First-principles data

DFT (r2SCAN) predicts that CaRuSiO5 (space group #15) has a lead of the best altermagnetic order over the best other of -3.5 meV per magnetic atom.